Simulation summary

AlRuO3 (Pm-3m) was studied in MACE-MPA-0 (machine-learned potential) (remark: not the ground state), where its conventional cell volume equals 48.97 Å³ and its number of atoms in the cell equals 5.

Within PBEsol, CsCl-type AlIr is found to have a conventional cell volume of 26.75 Å³, a number of formula units Z of 1 and a volume per atom of 13.38 Å³.

CuSe2Y (R-3m, #166) was studied in r²SCAN, where its cell volume (hexagonal axes) equals 347.8 Å³ and its number of atoms in the cell equals 12.

3R-AgO2Sc was studied in B3PW91, where its unit cell volume (hexagonal axes) equals 167.7 Å³ and its number of atoms in the cell equals 12.

Heusler Co2SnZr was studied in vdW-DF-C09, where its cell volume V equals 240.7 Å³ and its number of atoms in the cell equals 16.

Within SOGGA, IrTi4 (I4/m, #87) is found to have a cell volume V (Z = 2) of 154.2 Å³ and a volume per atom of 15.42 Å³.

CeCuRaS3 (Cmcm, #63) was studied in r2SCAN+rVV10, where its cell volume V equals 604.1 Å³, its number of formula units Z equals 4 and its volume per atom equals 25.17 Å³.

Within r2SCAN+D3(BJ), GeSiC2 (P-6m2) is found to have a cell volume of 59.94 Å³ and a number of atoms in the cell of 4.

ScNiGa (P63/mmc) was studied in PBEsol, where its volume of the conventional unit cell (6 atoms) equals 91.13 Å³.

Within r²SCAN, Fe3MnNi3Pt (Cm, #8) (remark: not the ground state; doubtful) is found to have a unit-cell volume of 196.7 Å³ and a number of formula units Z of 2.

AsSTe (Pba2, #32) was studied in r2SCAN+D4, where its unit cell volume equals 378.2 Å³ and its number of atoms in the cell equals 12.

Br6In2Zr (P-3m1, #164) was studied in rVV10, where its unit cell volume equals 289.6 Å³ and its number of formula units Z equals 1.

Al6NiTi3 (Amm2, #38) was studied in PBEsol, where its unit-cell volume (Z = 2) equals 301.9 Å³ and its volume per atom equals 15.10 Å³.

BiPRb2Sn2 (P3m1, #156) was studied in SevenNet-l3i5 (machine-learned potential), where its cell volume V (6 atoms) equals 222.8 Å³.

Within r²SCAN, 1:2 ordered perovskite Ba3CaNb2O9 is found to have a unit-cell volume of 221.1 Å³, a number of atoms in the cell of 15 and a volume per atom of 14.74 Å³.

Within LDA, TiMoSi2 (Pmm2) is found to have a unit cell volume of 56.24 Å³, a number of atoms in the cell of 4 and a volume per atom of 14.06 Å³.